DFT results

FeCu2Pt2Pd4 (Imm2) was studied in DFT-PBEsol, where its unit cell volume equals 247.5 Å³, its number of atoms in the cell equals 18 and its volume per atom equals 13.75 Å³. Within WC, WC-type niobium mononitride is found to have a unit cell volume of 21.44 Å³ and a number of atoms in the cell of 2. Within PET-OMat-S (machine-learned potential), rhombohedral Ba₂AgP (R3m) is found to have a unit cell volume (hexagonal axes) of 475.0 Å³ and a number of formula units Z of 3. Within DFT-r2SCAN, tetragonal TaGa₂Ge₂ (I4/mmm) is found to have a volume of the unit cell (10 atoms) of 185.2 Å³. orthorhombic Mn₃Fe₂RhAs₃ (Amm2) was studied in DFT-r2SCAN, where its cell volume V (Z = 2) equals 250.7 Å³. vacancy-ordered double perovskite Cs2HfBr6 (Fm-3m) was studied in DFT-r2SCAN, where its unit cell volume (Z = 4) equals 1321 Å³ and its volume per atom equals 36.70 Å³. cubic CdAg₂Ge (Fm3̄m) was studied in PW91, where its cell volume equals 306.9 Å³ and its number of atoms in the cell equals 16. Within GFN1-xTB (tight binding), wurtzite indium(III) nitride (P6₃mc) is found to have a unit cell volume (Z = 2) of 69.68 Å³ and a volume per atom of 17.42 Å³. Within SCAN+rVV10, trigonal CaRhPtO₆ (P312) is found to have a unit cell volume of 113.6 Å³ and a number of formula units Z of 1. Within SevenNet-l3i5 (machine-learned potential), hexagonal ordered Na₀.₅Li₀.₅Se (P6̄m2) is found to have a unit cell volume of 92.95 Å³ and a number of atoms in the cell of 4. Within r²SCAN+rVV10, orthorhombic WRh₃As₅ (Pnma) is found to have a volume of the unit cell (Z = 4) of 591.1 Å³. Within DFT-PBE, tetragonal ordered HgTe₀.₅S₀.₅ (P4̄m2) (remark: doubtful) is found to have a unit cell volume (4 atoms) of 127.1 Å³ and a volume per atom of 31.76 Å³.